DFT results

Within r2SCAN+U+rVV10, Tl$_2$MoBr$_6$ (I4/m, no. 87) is found to have an energy above hull of 19 meV/atom, a density of 6.00 g/cm³ and a formation energy with spin-orbit coupling of -0.796 eV/atom.
NaInPo$_2$ (I4/mcm, no. 140) was studied in r2SCAN + SOC, where its valence spin splitting equals 0.00 meV, its valence spin splitting coefficient α equals 0.00 eV Å, its conduction spin splitting equals 0.00 meV and its conduction spin splitting coefficient α equals 0.00 eV Å.
palmierite-type Ba$_3$Nb$_2$O$_8$ was studied in SG4, where its mean electron effective mass equals 0.44 electron masses.
SnTaAsO$_6$ (P312, no. 149) was studied in DFT (r2SCAN) (remark: doubtful), where its lowest optical phonon at the zone centre (negative if imaginary) equals -185.1 cm⁻¹.
ZrNiPt (Cmcm, no. 63) was studied in DFT (r2SCAN), where its absorption of a small sphere in water (400 to 700 nm) equals 13 μm²/μm³ and its absorption of a small sphere in water (700 to 1350 nm) equals 4.0 μm²/μm³.
Within DFT (r2SCAN), InBr3 (R-3m) is found to have a formation energy of -1.01 eV per atom. As measured, InBr3 (C2/m) has a formation enthalpy of -97.2 kcal/mol, or -1.05 eV/atom (298 K).
Sr2Mg4SnGe3 (P-4m2) was studied in DFT (r2SCAN), where its field gradient Vzz (Sr) equals 2.50 ×10²¹ V/m², its field gradient's asymmetry (Sr) equals 0.16, its quadrupole coupling size (Sr) equals 18.4 MHz, its highest NQR line (Sr) equals 3.06 MHz, its field gradient Vzz (Sn) equals -24.4 ×10²¹ V/m² and its field gradient's asymmetry (Sn) equals 0.00.
Fe$_5$N (P$\bar{6}$m2, no. 187) was studied in DFT (r2SCAN), where its largest atomic moment equals 3.06 μB, its magnetisation equals 0.00 T, its size of the spin polarisation at Fermi level equals 0.00 % and its lead of parallel spins over the best other order equals -19 meV per magnetic atom.
Within DFT (r2SCAN), ScRhPdSb (F$\bar{4}$3m, no. 216) is found to have a volume of 17.1 Å³ per atom.
Within hybrid DFT (HSE06), Fe substituting for Ni (10-fold site) in LaZrNi4Ga2 (P-6m2) (6.25% Fe) is found to have a density of states within about 0.4 eV of the Fermi level of 0.483 states/eV per atom.
Within Boltzmann transport with scattering in proportion to the density of states (r2SCAN's bands fitted to HSE06's, with spin-orbit coupling), SrSnBi$_2$ (I$\bar{4}$2d, no. 122) (temperature: 300, bands: hse06) is found to have a Seebeck coefficient without doping at 300 K, with scattering in proportion to the density of states of 37 μV/K.
Within DFT (r2SCAN), Li$_2$Cu$_2$ThSe$_4$ (C2/m, no. 12) is found to have a nearest neighbours (Cu–Se) of 2.46 Å, a nearest neighbours (Li–Se) of 2.66 Å and a nearest neighbours (Th–Se) of 2.90 Å.
La$_2$Pd$_6$Sn (P$\bar{3}$m1, no. 164) was studied in DFT (r2SCAN), where its states at Fermi level with spin-orbit coupling equals 0.63 per eV per atom.
Within DFT (r2SCAN), Al$_2$SnO$_4$F$_2$ (Pnma, no. 62) is found to have a vibrational free energy (50 K) of 78 meV/atom, a vibrational free energy (100 K) of 77 meV/atom, a vibrational free energy (200 K) of 70 meV/atom, a vibrational free energy (298 K) of 58 meV/atom, a vibrational free energy (600 K) of -16 meV/atom and a vibrational free energy (1000 K) of -167 meV/atom.
Co$_2$MnTe$_3$ (P2$_1$/m, no. 11) was studied in r2SCAN+rVV10, where its nearest neighbours (Co–Te) equals 2.52 Å and its nearest neighbours (Mn–Te) equals 2.68 Å.
CsTlCoCl$_4$ (P2$_1$/m, no. 11) was studied in r2SCAN+U+rVV10, where its mean electron effective mass equals 49.00 electron masses.